Calculated properties

r2SCAN+rVV10 predicts that Pa6BCl15 (space group Im-3m) has a ΔE_hull of 84 meV/atom, a crystal binding energy relative to isolated atoms of 5.01 eV atom⁻¹, a ρ of 5.20 g/cm^3 and a spin-orbit-corrected formation energy per atom of -1.955 eV atom⁻¹.
r2SCAN gives RuThH6 (space group R-3m) a ΔE_hull of 0.0 meV/atom, a crystal binding energy relative to isolated atoms of 3.76 eV atom⁻¹, a ρ of 8.25 g/cm^3 and a spin-orbit-corrected formation energy per atom of -0.475 eV atom⁻¹.
r2SCAN gives Gd2Ba3O5Br2 (space group I4/mmm) a ΔE_hull of 24 meV/atom, a crystal binding energy relative to isolated atoms of 5.73 eV atom⁻¹ and a ρ of 6.13 g/cm^3.
r2SCAN+rVV10 predicts that TlPdCl6 (space group C2/m) has a ΔE_hull of 60 meV/atom, a crystal binding energy relative to isolated atoms of 2.57 eV atom⁻¹, a ρ of 4.45 g/cm^3 and a spin-orbit-corrected formation energy per atom of -0.729 eV atom⁻¹.
r2SCAN+U+rVV10 predicts that MnKCsI4 (space group P21/m) has a ΔE_hull of 20 meV/atom, a ρ of 3.94 g/cm^3 and a spin-orbit-corrected formation energy per atom of -1.347 eV atom⁻¹.
r2SCAN predicts that Ru4O3F9 (space group P1) has a ΔE_hull of 4 meV/atom, a crystal binding energy relative to isolated atoms of 4.32 eV atom⁻¹ and a ρ of 5.35 g/cm^3.
r2SCAN+U+rVV10 predicts that Sr2MnSnCl8 (space group P2/m) has a ΔE_hull of 78 meV/atom, a ρ of 3.04 g/cm^3 and a spin-orbit-corrected formation energy per atom of -2.044 eV atom⁻¹.
r2SCAN predicts that Mg3Hf2TiN6 (space group C2/m) has a ΔE_hull of 25 meV/atom, a crystal binding energy relative to isolated atoms of 5.89 eV atom⁻¹, a ρ of 7.23 g/cm^3 and a spin-orbit-corrected formation energy per atom of -1.616 eV atom⁻¹.
r2SCAN gives RuSeS (space group Fdd2) a ΔE_hull of 64 meV/atom, a crystal binding energy relative to isolated atoms of 4.48 eV atom⁻¹ and a ρ of 6.94 g/cm^3.
r2SCAN predicts that CsSeO2Cl (space group P21/m) has a ΔE_hull of 0.0 meV/atom, a crystal binding energy relative to isolated atoms of 3.36 eV atom⁻¹ and a ρ of 3.45 g/cm^3.
r2SCAN+rVV10 gives AmFrI3 (space group Cmcm) a ΔE_hull of 4 meV/atom, a ρ of 6.11 g/cm^3 and a spin-orbit-corrected formation energy per atom of -1.626 eV atom⁻¹.
r2SCAN predicts that Ti9MgLi2O20 (space group Pm) has a ΔE_hull of 1 meV/atom, a crystal binding energy relative to isolated atoms of 6.47 eV atom⁻¹ and a ρ of 3.64 g/cm^3.
r2SCAN predicts that RhBaRbH6 (space group F-43m) has a ΔE_hull of 0.0 meV/atom, a crystal binding energy relative to isolated atoms of 3.03 eV atom⁻¹ and a ρ of 4.06 g/cm^3.
r2SCAN gives Ca2SrF7 (space group Cm) a ΔE_hull of 63 meV/atom, a crystal binding energy relative to isolated atoms of 4.97 eV atom⁻¹ and a ρ of 3.74 g/cm^3.
r2SCAN predicts that Ca2Sr3Si2N6 (space group C2/c) has a ΔE_hull of 0.0 meV/atom, a crystal binding energy relative to isolated atoms of 4.95 eV atom⁻¹ and a ρ of 3.96 g/cm^3.
r2SCAN gives CsEuW2O8 (space group C2/c) a ΔE_hull of 0.0 meV/atom, a crystal binding energy relative to isolated atoms of 6.06 eV atom⁻¹, a ρ of 7.66 g/cm^3 and a spin-orbit-corrected formation energy per atom of -2.599 eV atom⁻¹.
r2SCAN+rVV10 gives C5H9N5S (space group P21/c) a ΔE_hull of 107 meV/atom, a crystal binding energy relative to isolated atoms of 4.47 eV atom⁻¹ and a ρ of 1.62 g/cm^3.
r2SCAN gives CaRhTeO6 (space group P-31c) a ΔE_hull of 16 meV/atom, a crystal binding energy relative to isolated atoms of 4.59 eV atom⁻¹, a ρ of 5.22 g/cm^3 and a spin-orbit-corrected formation energy per atom of -1.606 eV atom⁻¹.
r2SCAN predicts that CsTaCl2F4 (space group P42/mcm) has a ΔE_hull of 26 meV/atom, a crystal binding energy relative to isolated atoms of 4.80 eV atom⁻¹, a ρ of 3.74 g/cm^3 and a spin-orbit-corrected formation energy per atom of -2.950 eV atom⁻¹.
r2SCAN+U predicts that Mn2K4O7 (space group C2/m) has a ΔE_hull of 39 meV/atom and a ρ of 2.87 g/cm^3.
r2SCAN+rVV10 gives TmNd2Na3Te6 (space group C2/m) (remark: 4f levels left out) a ΔE_hull of 4 meV/atom, a ρ of 5.59 g/cm^3 and a spin-orbit-corrected formation energy per atom of -1.550 eV atom⁻¹.
r2SCAN predicts that Y2LaCa (space group P4mm) has a ΔE_hull of 58 meV/atom, a crystal binding energy relative to isolated atoms of 3.51 eV atom⁻¹ and a ρ of 4.01 g/cm^3.
r2SCAN gives Al2AmCmO6 (space group Imm2) a ΔE_hull of 9 meV/atom, a crystal binding energy relative to isolated atoms of 6.41 eV atom⁻¹, a ρ of 10.06 g/cm^3, a net magnetic moment of 1 μB per formula unit and a spin-orbit-corrected formation energy per atom of -3.385 eV atom⁻¹.
r2SCAN predicts that Ag5LaBa2O6 (space group C2/m) has a ΔE_hull of 91 meV/atom, a crystal binding energy relative to isolated atoms of 4.33 eV atom⁻¹ and a ρ of 7.30 g/cm^3.
r2SCAN gives YNaSiS4 (space group P21/m) a ΔE_hull of 11 meV/atom, a crystal binding energy relative to isolated atoms of 4.65 eV atom⁻¹ and a ρ of 2.82 g/cm^3.
r2SCAN+rVV10 predicts that C10H4N4S4 (space group P21/c) has a ΔE_hull of 258 meV/atom, a crystal binding energy relative to isolated atoms of 5.21 eV atom⁻¹ and a ρ of 1.84 g/cm^3.
r2SCAN+U predicts that CoSr2SbO6 (space group P21/c) has a ΔE_hull of 5 meV/atom, a ρ of 6.06 g/cm^3 and a spin-orbit-corrected formation energy per atom of -2.284 eV atom⁻¹.
r2SCAN predicts that MoSc3N4 (space group P2/c) has a ΔE_hull of 0.0 meV/atom, a crystal binding energy relative to isolated atoms of 6.39 eV atom⁻¹ and a ρ of 5.46 g/cm^3.
r2SCAN gives Ca2BaF7 (space group C2/m) a ΔE_hull of 52 meV/atom, a crystal binding energy relative to isolated atoms of 4.99 eV atom⁻¹ and a ρ of 4.09 g/cm^3.
r2SCAN+rVV10 predicts that OsRb2Cl6 (space group I4/mmm) has a ΔE_hull of 0.0 meV/atom, a crystal binding energy relative to isolated atoms of 3.53 eV atom⁻¹, a ρ of 4.02 g/cm^3 and a spin-orbit-corrected formation energy per atom of -1.515 eV atom⁻¹.
r2SCAN+rVV10 predicts that SnSHI (space group C2/m) has a ΔE_hull of 33 meV/atom, a crystal binding energy relative to isolated atoms of 2.95 eV atom⁻¹, a ρ of 4.56 g/cm^3 and a spin-orbit-corrected formation energy per atom of -0.357 eV atom⁻¹.
r2SCAN+rVV10 gives Cu2AgCsS2 (space group C2/m) a ΔE_hull of 42 meV/atom, a crystal binding energy relative to isolated atoms of 3.62 eV atom⁻¹ and a ρ of 4.38 g/cm^3.